Calculated properties

At the DFT-r2SCAN level, Mo2IrPt [Pmmm, No. 47] shows a smallest molybdenum–molybdenum separation d_min of 2.62 Å, a smallest iridium–iridium separation d_min of 2.73 Å and a smallest platinum–platinum separation d_min of 2.73 Å.